DFT results

With r²SCAN, we obtain for Ta12V (R-3m) a real dielectric function ε1(633 nm) of 1.6 and an optical dielectric constant (imaginary part, 633 nm) of 34.
With r²SCAN, we obtain for WMo (P4/nmm, no. 129) a real dielectric function ε1(633 nm) of 5.0 and an optical dielectric constant (imaginary part, 633 nm) of 30.
With r²SCAN, we obtain for Cs4NaAu3 (Pmm2, no. 25) a real dielectric function ε1(633 nm) of 2.6 and an optical dielectric constant (imaginary part, 633 nm) of 5.3.
Calculations on V6SnP (Pm-3, no. 200) with r²SCAN yield a real dielectric function ε1(633 nm) of -2.9 and an optical dielectric constant (imaginary part, 633 nm) of 34.